## NaCuMnSe2 [Cm]
DFT-r2SCAN results
total magnetic moment: 0.00 μB per formula unit

## Er2ScNi2 [I4/mmm]
DFT-r2SCAN results
remark: 4f moments left out
magnetic moment: 0.00 μB/formula unit

## monoclinic mercury bismuth phosphide Hg3Bi2P4 [C2/m]
r2SCAN+rVV10 results
total spin moment: 0.00 μB per formula unit

## triclinic Mg8Ge7CAs12P4 [P1]
r2SCANh results
total magnetic moment: 0.00 μB per formula unit

## Sr2IrBiO6 [P-1]
DFT-r2SCAN results
remark: not the ground state; doubtful
net magnetic moment: 2.0 μB/formula unit

## orthorhombic hafnium zirconium germanide HfZrGe4 [Amm2]
DFT-r2SCAN results
total magnetic moment per formula unit: 0.00 μB

## ZrAl2B4 [Immm]
DFT-PBEsol results
total spin moment: 0.00 μB per formula unit

## tetragonal La-Y-In compound La2YIn [P4/mmm]
DFT-r2SCAN results
net moment per formula unit: 0.00 μB

## scheelite-type SrMoO4 [I41/a]
DFT-HSE06 results
magnetic moment: 0.00 μB/formula unit

## Ce6UO12 [R-3]
DFT-r2SCAN results
remark: the magnetic order is undecided
net magnetic moment: 6.00 μB per formula unit

## triclinic Li3ICl6 [P-1]
r2SCAN+D4 results
total spin moment: 0.00 μB per formula unit

## tetragonal Ti-Ag compound Ti2Ag3 [I4/mmm]
revTPSS results
remark: another spin order may be lower
net magnetic moment: 1.90 μB/formula unit

## ReAl [P4/nmm]
DFT-r2SCAN results
magnetic moment: 0.00 μB per formula unit

## orthorhombic Ti-Au compound TiAu2 [Immm]
DFT-r2SCAN results
total magnetic moment per formula unit: 0.00 μB

## monoclinic lanthanum tantalum nitride LaTa5N4 [P2/m]
DFT-r2SCAN results
total magnetic moment: 0.00 μB per formula unit

## orthorhombic lithium uranium iron antimonide LiUFe4Sb4 [Cmmm]
DFT-PBEsol results
remark: another spin order may be lower
net magnetisation per formula unit: 11.56 μB

## tetragonal barium gold antimonide BaAuSb2 [P4/nmm]
r2SCAN+rVV10 results
magnetic moment: 0.00 μB/formula unit

## monoclinic Fe-Co-Pd-Ni compound Fe3CoPdNi [Cm]
DFT-r2SCAN results
remark: another spin order may be lower
total magnetic moment per formula unit: 11.23 μB

## hexagonal beryllium nickel nitride Be5NiN3 [P-6m2]
DFT-r2SCAN results
net magnetic moment: 0.00 μB per formula unit

## NiMoPS2 [P3m1]
DFT-r2SCAN results
remark: the magnetic order is undecided
magnetic moment: 0.4 μB/formula unit

## monoclinic KTi6C4O4 [P21/m]
DFT-r2SCAN results
magnetic moment per formula unit: 0.00 μB

## trigonal VSn2S3Se3 [P3m1]
PBE+D3(BJ) results
remark: another spin order may be lower
net magnetisation per formula unit: 1.03 μB

## tetragonal titanium gallium telluride Ti5GaTe2 [I4/mcm]
DFT-r2SCAN results
net magnetic moment: 0.6 μB per formula unit

## tetragonal tantalum tungsten boride Ta2WB2 [P4/mbm]
DFT-r2SCAN results
magnetic moment: 0.00 μB per formula unit

## Heusler Co2TiAl [Fm-3m]
r2SCAN0 results
remark: in its own antiferromagnetic order
total spin moment per formula unit: 0.00 μB

## trigonal lead silicide PbSi6 [P-3m1]
DFT-r2SCAN results
magnetic moment: 0.00 μB/formula unit

## Ta2GeC [P63/mmc]
DFT-r2SCAN results
magnetic moment: 0.00 μB/formula unit

## inverse Heusler Fe2CoGa
DFT (LDA) results
net magnetic moment: 4.84 μB/formula unit

## Gd3Ni13B2 [P6/mmm]
DFT-r2SCAN results
net moment: 19.10 μB/formula unit

## Fe3Sb [Pmmn]
DFT-r2SCAN results
remark: the magnetic order is undecided
magnetic moment: 7.71 μB/formula unit

## tetragonal magnesium manganese arsenide MgMn3As2 [P-4m2]
DFT-r2SCAN results
net moment per formula unit: 0.00 μB

## MnIrTe [F-43m]
DFT-r2SCAN results
magnetic moment: 4.03 μB/formula unit